Calculated properties

Sr2MgIn2(100) in P4/mbm, 7.9-Å-thick slab by HSE06 (remark: doubtful: it includes the strain energy of another functional's geometry) → surface energy 0.60 J/m2
HfTaMoSe6 in C2 by r2SCAN+rVV10 → calculated VBM–CBM gap 0.23 eV
pyrochlore Nd2Pt2O7 by HSE06 (remark: 4f levels left out) → calculated VBM–CBM gap 2.67 eV
LaBi3V4O16 in C222 by r2SCAN → electron density-of-states effective mass 7.3 m₀, N_C (300 K) 5e+20 cm⁻³, ΔE to next CB 0.07 eV, hole effective mass 1.9 m₀, m*_DOS,h 4.9 m₀, valence band effective density of states N_v at 300 K 2.7e+20 cm⁻³
Li16Nb2ON8 in R-3, at 300 K by r2SCAN → lattice thermal conductivity κ_L of an individual 100 nm crystallite along the a axis 4.2 W/m·K, κ_L along b in a single 100 nm grain 4.2 W/m·K, lattice thermal conductivity along the c axis within a single 100 nm grain 3.9 W/m·K
TaCoNi4 in P6/mmm by r2SCAN → calculated VBM–CBM gap 0.00 eV
Sr2CaWO6 in C2/m by r2SCAN → number of 5d electrons per tungsten atom in filled states 3.0, W 5d-band center vs. VBM (occupied states) -3.87 eV, number of 2p electrons per oxygen atom in filled states 5.1, O 2p-band center vs. VBM (occupied states) -1.76 eV
TiPtS2Se2 in P-3m1, P = 6 GPa by rVV10 → volume per atom 18.9 Å3/atom
Sm3ReO7 in Amm2 by r2SCAN → rms vibrational amplitude of O in the a direction at 298 K 0.079 angstrom, √⟨u_b²⟩ of O at 298 K 0.090 angstrom, √⟨u_c²⟩ of O at 298 K 0.114 angstrom
FeIr2Rh in I-4m2, P = 2 GPa by r2SCAN → softest optical mode frequency at q = 0 (negative if unstable) 133.8 cm⁻¹
3C-carborundum, aluminum–hydrogen complex (Al_Si–H_i) by HSE06 (remark: shallow levels aren't counted) → only stable charge state 0 e
RhSi4As4 in P1 by r2SCAN → R at λ = 450 nm 45 %, R at λ = 550 nm 41 %, R at λ = 633 nm 33 %, R at λ = 650 nm 32 %
Fe2InSnO6 in P1 by r2SCAN+U → calculated lowest direct bandgap 0.96 eV, calculated E_gap with SO coupling 0.85 eV
PdZn2Al in P6_3/mmc by r2SCAN → unscreened Drude plasma frequency ħω_p 6.90 eV, minimum unscreened ħω_p over polarizations 5.63 eV, lowest plasmon energy 14.98 eV, quasi-static Q_LSPR (−ε_1/ε_2) at 633 nm 0.01, solar absorptance at zero transmittance 37 %, light transmittance τ_v of a 10 nm layer 28 %
La3SbN2 in Pmmn, electrons by r2SCAN + spin-orbit coupling (remark: The undoped crystal's own electrons and holes change the coefficient by 10 μV/K or more up to 10¹⁸ per cm³ at 300 K, up to 10¹⁹ at 600 K and up to 10²⁰ at 900 K, and the second set's often at heavier doping and lower temperature too. Those values, of which some even have their sign reversed, hang on the gap, and on giving electrons and holes the same relaxation time. r2SCAN usually makes a gap too narrow. HSE06 gives these bands a gap of 0.25 eV) → (S²σ/τ)_max at T = 300 K 3.1 ×10¹⁰ W/(m K² s), (S²σ/τ)_max at T = 600 K 8.1 ×10¹⁰ W/(m K² s), (S²σ/τ)_max at T = 900 K 15 ×10¹⁰ W/(m K² s)
Ba3AsN in P6_3/mmc, conduction electrons by r2SCAN + spin-orbit coupling (remark: The undoped crystal's own electrons and holes change the coefficient by 10 μV/K or more up to 10¹⁸ per cm³ at 900 K, and the second set's often at heavier doping and lower temperature too. Those values hang on the gap, and on giving electrons and holes the same relaxation time. r2SCAN usually makes a gap too narrow. HSE06 gives these bands a gap of 1.40 eV) → maximum PF/τ at 600 K with a Seebeck coefficient of at least 100 μV/K in magnitude 18 ×10¹⁰ W/(m K² s)